We ran hybrid DFT (HSE06) on Pt2Ta in Cmcm and found that its cell volume is 192.2 Å³ and its number of formula units Z is 4. When Cu5Al in Cmmm is calculated with MACE-MPA-0 (machine-learned potential), the cell volume (12 atoms) is 147.5 Å³.